DFT-r2SCAN predicts that tetragonal IrAuZn₂ (P4/mmm, tetragonal) has a shear modulus of 66.2 GPa, a Young's modulus (Y) of 178 GPa, a Poisson's coefficient ν of 0.34, a ρ_calc of 15 g/cm³, a B of 186 GPa and a Ranganathan–Ostoja-Starzewski anisotropy index of 1.1.
DFT-r2SCAN predicts that orthorhombic Li₄GeO₄ (Cmcm, orthorhombic) has a shear modulus of 54 GPa and a Young's modulus (Y) of 135 GPa.
DFT-r2SCAN gives tetragonal NaS₂ (I4̄2d, tetragonal) a shear modulus of 9.7 GPa, a Young's modulus (Y) of 25.4 GPa, a Poisson's coefficient ν of 0.31, a ρ_calc of 2.13 g/cm³, a B of 22.7 GPa and a Ranganathan–Ostoja-Starzewski anisotropy index of 0.02. When NaS2 (I-42d) is measured, the density is 2.08 g/cm³.
DFT-r2SCAN gives tetragonal YIn(PO₄)₂ (I4̄m2, tetragonal) a shear modulus of 65.1 GPa, a Young's modulus (Y) of 171 GPa, a Poisson's coefficient ν of 0.31, a ρ_calc of 4.73 g/cm³, a B of 144 GPa and a Ranganathan–Ostoja-Starzewski anisotropy index of 2.5.
DFT-r2SCAN gives Rh3IrZn2 (P4/mmm) a shear modulus of 89.3 GPa, a Young's modulus (Y) of 236 GPa, a Poisson's coefficient ν of 0.32, a ρ_calc of 12.9 g/cm³, a B of 220 GPa and a Ranganathan–Ostoja-Starzewski anisotropy index of 3.0.
DFT-r2SCAN predicts that tetragonal ScHfIn₆ (P4/mmm, tetragonal) has a shear modulus of 22.3 GPa, a Young's modulus (Y) of 60.8 GPa, a Poisson's coefficient ν of 0.36, a ρ_calc of 8.46 g/cm³, a B of 73.3 GPa and a Ranganathan–Ostoja-Starzewski anisotropy index of 0.12.
DFT-r2SCAN predicts that Nb5GaP2 (I4/mcm) has a shear modulus of 114 GPa, a Young's modulus (Y) of 286 GPa, a Poisson's coefficient ν of 0.26, a ρ_calc of 7.75 g/cm³, a B of 195 GPa and a Ranganathan–Ostoja-Starzewski anisotropy index of 0.01.
r2SCAN+U predicts that rhombohedral Cs₂NaCrF₆ (R3̄m, rhombohedral) has a shear modulus of 20 GPa and a Young's modulus (Y) of 52 GPa.